Simulation summary

Task: estimate the PET-OMat-S (machine-learned potential) result for Pb8S3Se4Te (space group P4/mmm, #123).
Answer: unit cell volume (16 atoms) 474.7 Å³

Q: What does PBEsol give for Tl2Pd3SeS (space group R3m, #160)?
A: The unit cell volume (hexagonal axes, 21 atoms) is 415.6 Å³.

Task: estimate the PBE+D3(BJ) result for SnW3S8 (space group P-6m2, #187).
Answer: unit cell volume (Z = 1) 221.2 Å³

Task: estimate the PBEsol result for Rh5B4 (space group P63/mmc, #194).
Answer: unit cell volume 191.0 Å³ and number of atoms in the cell 18

Task: estimate the PBEsol result for Hf3ZrMo2Ge4 (space group Amm2).
Answer: unit cell volume 343.8 Å³, number of atoms in the cell 20 and volume per atom 17.19 Å³

Q: What does PET-OMat-S (machine-learned potential) give for Mg3YLu2Rh2Au (space group Amm2)?
A: The unit cell volume is 375.7 Å³ and the number of atoms in the cell is 18.

Task: estimate the PET-MAD-S 1.6 (machine-learned potential) result for ZnLi3 (space group I4/mmm, #139).
Answer: unit cell volume 131.8 Å³ and number of formula units Z 2

Q: What does r2SCAN give for GaHf3C (space group Cmcm, #63)?
A: The unit cell volume is 339.0 Å³ and the number of formula units Z is 4.

Q: What does WC give for strontium tin oxide (space group R-3c, #167)?
A: The unit cell volume (hexagonal axes, 30 atoms) is 406.3 Å³.

Task: estimate the SevenNet-l3i5 (machine-learned potential) result for Al4SnZnO8 (space group C2/m, #12).
Answer: unit cell volume (28 atoms) 304.9 Å³

Q: What does PBEsol give for Ti2InB6 (space group R-3m)?
A: The unit cell volume (hexagonal axes) is 248.8 Å³, the number of atoms in the cell is 27 and the volume per atom is 9.214 Å³.

Task: estimate the r2SCAN result for SnGaNi3S2 (space group R-3m, #166).
Answer: unit cell volume (hexagonal axes) 321.7 Å³, number of formula units Z 3 and volume per atom 15.32 Å³

Task: estimate the r2SCAN result for Al3PdMg3Si2 (space group P-62m, #189).
Answer: unit cell volume 154.2 Å³, number of formula units Z 1 and volume per atom 17.13 Å³

Q: What does r2SCAN give for Dy2TbNa3O6 (space group C2/m, #12)?
A: The unit cell volume is 332.2 Å³ and the number of formula units Z is 2.

Q: What does PET-MAD-S 1.6 (machine-learned potential) give for PtPdBa2H8 (space group C2/m, #12)?
A: The unit cell volume is 338.5 Å³ and the number of atoms in the cell is 24.

Q: What does PET-OMat-S (machine-learned potential) give for MgRbP (space group P4/nmm, #129)?
A: The unit cell volume (Z = 2) is 164.6 Å³.

Task: estimate the r2SCAN result for chalcopyrite CuAlS2 (space group I-42d).
Answer: unit cell volume 293.8 Å³ and number of formula units Z 4

Q: What does r2SCAN+rVV10 give for Bi4Te (space group P-3m1, #164)?
A: The unit cell volume is 520.3 Å³ and the number of atoms in the cell is 15.

Task: estimate the PBEsol result for CoThH3 (space group Cmcm, #63).
Answer: unit cell volume 201.2 Å³ and number of formula units Z 4

Task: estimate the SevenNet-l3i5 (machine-learned potential) result for ReMoS6 (space group P4/m, #83).
Answer: unit cell volume 169.2 Å³, number of atoms in the cell 8 and volume per atom 21.15 Å³

Task: estimate the PET-OMat-S (machine-learned potential) result for SnPtCe (space group Pnma, #62).
Answer: unit cell volume (12 atoms) 278.2 Å³ and volume per atom 23.19 Å³

Q: What does PET-OMAD-S+D3(BJ) (machine-learned potential) give for Sb2Se2Te (space group Cm)?
A: The unit cell volume is 263.7 Å³, the number of atoms in the cell is 10 and the volume per atom is 26.37 Å³.

Task: estimate the r2SCAN result for CaZn3O4 (space group Cm).
Answer: unit cell volume 208.8 Å³ and number of formula units Z 2

Q: What does PBEsol give for In8N3As4Sb (space group P3m1, #156)?
A: The unit cell volume is 379.1 Å³ and the number of formula units Z is 1.

Task: estimate the MACE-MPA-0 (machine-learned potential) result for Hf2FeIr2CoGa2 (space group P-4m2).
Answer: unit cell volume (8 atoms) 119.0 Å³ and volume per atom 14.87 Å³

Task: estimate the r2SCAN result for Li2MgAl2S5 (space group P21).
Answer: unit cell volume 408.4 Å³ and number of formula units Z 2

Q: What does r2SCAN give for Y2Se3 (space group Fddd)?
A: The unit cell volume is 2328 Å³, the number of formula units Z is 16 and the volume per atom is 29.10 Å³.

Task: estimate the r2SCAN result for Ti4C3 (space group Cmmm, #65).
Answer: unit cell volume 161.1 Å³ and number of atoms in the cell 14

Q: What does PBE+D3(BJ) give for demicheleite-(Cl) (BiSCl) (space group Pnma)?
A: The unit cell volume (12 atoms) is 302.1 Å³ and the volume per atom is 25.18 Å³.

Task: estimate the HSE06 result for chalcopyrite copper aluminium ditelluride.
Answer: unit cell volume 442.5 Å³ and number of formula units Z 4

Q: What does PBEsol give for Li14Mn2O9 (space group P-3)?
A: The unit cell volume is 230.5 Å³, the number of formula units Z is 1 and the volume per atom is 9.220 Å³.

Q: What does r2SCAN+rVV10 give for BiTeF (space group P3m1, #156)?
A: The unit cell volume is 74.37 Å³, the number of formula units Z is 1 and the volume per atom is 24.79 Å³.